Calculated properties

Task: estimate the r2SCAN result for Ca5Sn3O (I4/mcm) (remark: metallic, and in good metals electrons carry most of the heat).
Answer: bulk over shear modulus 1.55, longitudinal sound speed 4.29 km/s, transverse sound speed 2.53 km/s, mean sound speed 2.80 km/s, Debye temperature 274 K and minimum lattice thermal conductivity 0.56 W/(m K)

Q: What does r2SCAN+U give for Ba5Sm8Mn4O21 (I4/m)?
A: The elastic constant (C16) is 5.0 GPa.

Task: estimate the r2SCAN+rVV10 result for Sr4As2Te (Fd-3m).
Answer: mean electron effective mass 0.41 electron masses

Q: What does r2SCAN+rVV10, against HSE06's band edges give for As_Se in KLiSe (P4/nmm)?
A: The defect's deepest level, from the nearer band edge is 1.62 eV, the defect's donor level, below the conduction-band bottom is 3.26 eV and the dopant acceptor level above the valence-band top is 1.62 eV.

Task: estimate the r2SCAN with HSE06 band edges result for InGaAs2(110) covered by MgIr2 (remark: this method failed its lab check).
Answer: electron barrier -0.03 eV and hole barrier 0.55 eV

Q: What does HSE06+SOC give for electrons in KYGeS4 (P21)?
A: The Seebeck coefficient at 300 K (doping 1e+18 per cm³) is -595 μV/K, the Seebeck coefficient at 300 K (doping 1e+19 per cm³) is -397 μV/K, the Seebeck coefficient at 300 K (doping 1e+20 per cm³) is -209 μV/K and the Seebeck coefficient at 300 K (doping 1e+21 per cm³) is -62 μV/K.

Q: What does r2SCAN give for hexagonal zinc metatitanate?
A: The mean Bader basin volume (Zn) is 8.8 Å³, the mean Bader basin volume (Ti) is 6.9 Å³ and the mean Bader basin volume (O) is 11.9 Å³.

Task: estimate the HSE06 result for Tl2CuZnScSe4 (R3m).
Answer: calculated band gap 0.69 eV

Q: What does LDA give for RbPbSbBr6 (P312) (remark: doubtful: it relaxed to a cell whose proportions differ from the given one's by over 8%)?
A: The formation energy is -1.25 eV per atom.

Q: What does r2SCAN+rVV10 give for PaBrCl3 (C2/m)?
A: The electrons per atom (filled shells, Pa 6d) is 2.1, the electrons per atom (filled shells, Pa 5f) is 1.8, the band centre from the valence band top (filled shells, Pa 5f) is -1.42 eV, the electrons per atom (filled shells, Br 4p) is 5.2, the band centre from the valence band top (filled shells, Br 4p) is -3.14 eV and the electrons per atom (filled shells, Cl 3p) is 5.2.

Q: What does r2SCAN give for MnSnO4 (I41md)?
A: The bulk modulus is 222 GPa.

Task: estimate the r2SCAN result for the (001) surface of CrRh2Se4 (C2/m) (terminated by a half-occupied layer of Se, with a half-occupied layer of Cr, a half-occupied layer of Se and Rh beneath).
Answer: surface energy 0.73 J/m²

Task: estimate the r2SCAN+rVV10 with HSE06 band edges result for orthorhombic PtF4(110)/tetragonal Ga2Te5(100).
Answer: valence offset (film less substrate) -1.03 eV and conduction offset (film less substrate) 0.78 eV

Task: estimate the r2SCAN result for ZrTiSbP (P-6m2).
Answer: electrons per atom (filled shells, Sb 5p) 3.6, band centre from the Fermi level (filled shells, Sb 5p) -2.92 eV, electrons per atom (filled shells, P 3p) 3.8 and band centre from the Fermi level (filled shells, P 3p) -4.02 eV

Q: What does PBEsol on HSE06 bands+SOC give for p-type carriers in cubic cadmium telluride?
A: The drift mobility at 300 K is 110 cm²/(V s), the weighted mobility at 300 K is 77 cm²/(V s), the diffusion coefficient at 300 K is 2.8 cm²/s, the momentum relaxation time at 300 K is 33 fs, the acoustic branches share of resistance to nearest 5 percent is 10 and the conductivity mass at 300 K is 0.53 m_e.

Task: estimate the HSE06+BSE result for LiIO3 (P63) (at 10 GPa).
Answer: binding energy of the lowest direct exciton 0.532 eV, energy of the lowest bright exciton 4.210 eV and refractive index at 589 nm with excitons 2.308
Measurements on LiIO3 (P63) at ambient pressure find a refractive index of 1.86 (single crystal).

Q: What does r2SCAN+rVV10 give for Rb2UPuSe6 (Fm-3m)?
A: The states at Fermi level with spin-orbit coupling is 0.34 per eV per atom.

Task: estimate the r2SCAN result for ditungsten trinitride (Cm).
Answer: bulk modulus 287 GPa

Task: estimate the PBEsol result for LaInAlGe2 (P3m1).
Answer: density of states within about 0.2 eV of the Fermi level 0.397 states/eV per atom, Drude plasma energy (mean over directions) 3.899 eV, Drude plasma energy (in the basal plane) 4.652 eV, Drude plasma energy (along c) 1.521 eV, resistivity times mean free path, ρλ (mean over directions) 21.25 10⁻¹⁶ Ω m² and resistivity times mean free path, ρλ (in the basal plane) 15.33 10⁻¹⁶ Ω m²

Task: estimate the r2SCAN result for calcite-type ytterbium borate (300 K).
Answer: median free path (heat carriers) 24 nm, median speed (heat carriers) 2.7 km/s and median lifetime (heat carriers) 8.0 ps

Task: estimate the HSE06 result for Ag5Mn2Cl12 (C2/m).
Answer: sizes of the largest moments within atomic spheres (Mn) 4.44 μB, sizes of the largest moments within atomic spheres (Ag) 0.36 μB and sizes of the largest moments within atomic spheres (Cl) 0.13 μB

Task: estimate the r2SCAN+rVV10 with HSE06 band edges result for V_Te in ordered W0.5Mo0.5TeSe (P-6m2) (in the growth environment that most promotes this defect) (remark: further charges may be stable).
Answer: formation energy with Fermi level at valence band top (charge 0) 1.88 eV and formation energy with Fermi level at valence band top (charge -1) 3.04 eV

Task: estimate the r2SCAN+rVV10 result for orpiment (arsenic trisulfide).
Answer: rms displacement at 298 K (As, a) 0.131 Å, rms displacement at 298 K (As, b) 0.139 Å, rms displacement at 298 K (As, c) 0.105 Å, rms displacement at 298 K (S, a) 0.148 Å, rms displacement at 298 K (S, b) 0.139 Å and rms displacement at 298 K (S, c) 0.118 Å

Task: estimate the r2SCAN+rVV10 shifted to the HSE06 gap result for C9H8N2O7S (P-1).
Answer: refractive index at long wavelengths 1.88, electronic permittivity 3.54, refractive index at 589 nm 1.98, birefringence at long wavelengths 0.503, birefringence at 589 nm 0.634 and Abbe number 8.8

Task: estimate the r2SCAN+rVV10 with HSE06 band edges result for N_S in Cs3Pr2PmS6 (C2/m) (Wyckoff 8j, (x, y, z) = (0.23, 0.34, 0.69), defect E_f minimized over growth conditions) (remark: further charges may be stable).
Answer: formation energy with Fermi level in mid gap 1.72 eV

Task: estimate the r2SCAN result for LaPd6Zn (P4/mmm).
Answer: states at the Fermi level 0.73 per eV per atom

Task: estimate the r2SCAN with HSE06 band edges result for Bi_Pb in PbTi3O7 (P21/m) (in the growth environment that most promotes this defect) (remark: further charges may be stable).
Answer: formation energy with Fermi level at valence band top (charge +1) -2.26 eV

Q: What does PBEsol give for SC16 gallium arsenide ((111) in-plane biaxial strain of +0.75%)?
A: The lowest optical phonon at the zone centre (negative if imaginary) is 60.25 cm⁻¹.

Q: What does r2SCAN give for CuAu4Al2 (R-3m)?
A: The resistivity times mean free path along worst axis is 20.4 ×10⁻¹⁶ Ω m².

Task: estimate the r2SCAN result for LaNiNb2N4 (Cmcm).
Answer: states at the Fermi level 0.11 per eV per atom

Task: estimate the GFN1-xTB (tight binding) result for r-BN (R3m) (+1.5% shear strain between [1-100] and [11-20]) (remark: doubtful).
Answer: mean electron effective mass 1.10 electron masses

Q: What does r2SCAN+U give for Na2YVF8 (Cmmm)?
A: The distance to the next valence band of its spin is 0.42 eV.